Calculated properties

barium calcium magnesium telluride BaCaMgTe3 (space group Cmcm) / GGA-PBEsol (remark: without LO-TO splitting) / highest phonon wavenumber at q = 0 (without LO–TO splitting): 276 cm⁻¹
intermetallic Y2ScPd2 (space group P4/mbm) / r²SCAN / spectral position of the reflectivity minimum: 420 nm / reflectance at the dip: 34 %
intermetallic Ca2CuAl3 (space group P6_3/mmc) / r²SCAN / Cu quadrupolar coupling magnitude: 5.75 MHz / highest-frequency Cu NQR line: 2.87 MHz / EFG V_zz (Al): 0.91 ×10²¹ V/m² / quadrupole asymmetry parameter for aluminum: 0.30 / Al quadrupolar coupling magnitude: 3.22 MHz / highest-frequency Al NQR line: 0.949 MHz
intermetallic Zr6AuBi2 (space group P-62m) / Eliashberg theory (on r2SCAN's linear response, with PBEsol's spin-orbit correction) / electronic heat capacity coefficient calculated with r2SCAN, after any correction for spin-orbit interaction: 17.09 mJ/(mol K²) / superconducting transition temperature from anisotropic Eliashberg theory in r2SCAN, including any correction for spin-orbit coupling: 0.0 K / electron-phonon mass enhancement parameter λ: 0.33 / isotropic Migdal–Eliashberg critical temperature: 0.0 K / product λ⟨ω²⟩ of EPC constant and mean square phonon frequency in r2SCAN, with any SOC correction: 84 meV² / Allen-Dynes logarithmic average frequency ω_ln (r2SCAN, any SOC correction included): 13.8 meV
ordered La2AsSe0.5S0.5 (space group Imma) / r2SCAN+rVV10 / La 5d orbital occupancy per atom: 2.0 / La 4f orbital occupancy per atom: 0.2 / normalized first moment of the occupied La 4f projected density of states about E_F: -2.36 eV / As 4s orbital occupancy per atom: 1.5 / normalized first moment of the occupied As 4s projected density of states about E_F: -10.54 eV / As 4p orbital occupancy per atom: 3.7
Hf3TiN2 (space group Amm2), +1% biaxial strain in the (001) plane / HSEsol / calculated bandgap energy: 0.00 eV
Ag3AsS4 (space group Pmn21) / HSE06 / longest As bond length in the first coordination shell: 2.189 Å
C1 Nb2 Se2 (space group P-3m1), two-dimensional structure, 1-layer / r2SCAN+D3(BJ) / cleavage energy: 0.52 J m⁻²
WSeS/ZrS2 vdW heterojunction / r2SCAN+rVV10 / E_b: 15.56 meV/Å^2 / d_int: 3.336 Å / interfacial dipole: -0.053 eV
Ag3 Ba1 Ca1 O6 Sr1 (space group Cm) / LAK (remark: doubtful: it includes the strain energy of another functional's geometry) / E_form: -1.69 eV atom⁻¹
ordered Y3PtTe1.5Se0.5 (space group C2/m) / r2SCAN+rVV10 / average Bader charge of Y: 1.76 e / average Bader charge of Pt: -2.40 e / average Bader charge of Te: -1.41 e / average Bader charge of Se: -1.51 e
RbAgBi2Br8 (space group P-1) / r2SCAN+rVV10 / exfoliation energy: 10.0 meV/Å^2 / energy per atom required to isolate a layer from the bulk: 57 meV/atom / monolayer ionization potential: 6.61 eV / monolayer EA: 4.58 eV
barium nickel osmium oxide Ba3NiOs2O9 (space group P-3m1) / r2SCAN+U / average electron effective mass: 5.30 m₀
intermetallic CoFe (space group C2/m) / PBEsol+DMFT / maximum PM-phase persistent d-shell moment: 0.651 μB / max. instantaneous d moment: 1.943 μB / quasi-particle mass in units of the bare band mass: 1.740
ordered W0.5Mo0.5Si2 (space group P4/mmm) / r²SCAN / D_calc: 8.11 g/cc / E_compound − E_competing phases: 0 meV/atom / cohesive energy of the solid: 5.77 eV atom⁻¹ / total density of states (TDOS) at E_F: 0.07 per eV per atom
intermetallic Y2InSn (space group P4/mmm) / r²SCAN / net magnetic moment μ: 0.00 μB/atom
scandium indium bromide ScIn2Br5 (space group C2/c) / r2SCAN+rVV10 / In quadrupolar coupling magnitude: 71.1 MHz / highest-frequency In NQR line: 11.0 MHz
intermetallic Ni6PtPd (space group Fm-3m) / r²SCAN / calculated bandgap energy: 0.00 eV
Ca4 Ge1 N4 (space group P2_1/c) / r²SCAN / constant-volume specific heat (Cv, 298 K): 0.626 J/(g K)
intermetallic Y3Pd7 (space group C2/m) / r²SCAN / Y 4d orbital occupancy per atom: 2.0 / normalized first moment of the occupied Y 4d projected density of states about E_F: -2.90 eV / Pd 4d orbital occupancy per atom: 9.3 / normalized first moment of the occupied Pd 4d projected density of states about E_F: -3.01 eV
barium palladium germanide Ba2PdGe2 (space group C2/m) / r²SCAN / EFG V_zz (Pd): 13.5 ×10²¹ V/m² / quadrupole asymmetry parameter for palladium: 0.04 / Pd quadrupolar coupling magnitude: 216 MHz / highest-frequency Pd NQR line: 64.7 MHz
(11-20)-oriented ordered Ga0.5Al1.5NP surface (space group P3m1), 5.2 Å thick / GGA-PBEsol / CBM depth below vacuum: 4.15 eV
francium copper hydride FrCuH4 (space group C2/m) / r²SCAN / E_form: -0.06 eV atom⁻¹
BaF2 (111)/ZrSe3 (001) / r2SCAN+rVV10 / W_sep: 0.285 J m⁻² / smallest cross-interface atomic separation: 3.24 Å / interfacial dipole: -0.0680 eV
Cl1 K3 Te1 (space group P2_1/m) / r2SCAN+rVV10 / E_form: -1.58 eV atom⁻¹
In2AlP3 (space group I-4m2) / r2SCAN+rVV10 / shear modulus: 39 GPa / Young's modulus E: 99 GPa
Ag2CdSnTe4 (space group I-42m), +1% uniaxial strain along [001] / GGA-PBEsol / volume per atom: 32.9 A^3/atom
ordered Ca3BiAs0.5P0.5 (space group P2_1/c), lanthanum replacing calcium (La_Ca), 4e site at (0.25, 0.69, 0.05), most favorable growth conditions for the defect / r2SCAN+rVV10 with HSE06 band edges (remark: further charges may be stable) / defect formation energy at mid-gap: 0.53 eV
potassium germanyl phosphate (KGeO(PO4)) (space group Pna2_1) / HSE06 / calculated minimum direct band gap: 5.64 eV / calculated band gap with SOC: 5.64 eV
magnesium boron nitride (Mg3BN3) (space group P6_3/m) / r²SCAN / EFG V_zz (Mg): -1.74 ×10²¹ V/m² / quadrupole asymmetry parameter for magnesium: 0.80 / Mg quadrupolar coupling magnitude: 8.37 MHz / highest-frequency Mg NQR line: 2.29 MHz / EFG V_zz (B): 2.40 ×10²¹ V/m² / quadrupole asymmetry parameter for boron: 0.00
ZrTiO4 (space group P2/c) / r²SCAN / mean longitudinal optical phonon energy: 82 meV
intermetallic PrPdIn (space group P-62m) / r²SCAN / volume per atom: 23.6 A^3/atom